Simulation summary

According to PBE force theorem, Monte Carlo, Fe2OBr (P4/mmm) (transition: Néel) has a Néel temperature by the force theorem of 543 K.